Computed values

r²SCAN predicts that LiY4Se5 (I4/m) has a states at the Fermi level per eV per atom of its element (Y 4d) of 0.66 and a states at the Fermi level per eV per atom of its element (Se 4p) of 0.060.
r2SCAN+rVV10 gives AuIBr (P-1) a states at the Fermi level per eV per atom of its element (Au 5d) of 0.44, a states at the Fermi level per eV per atom of its element (I 5p) of 0.51 and a states at the Fermi level per eV per atom of its element (Br 4p) of 0.48.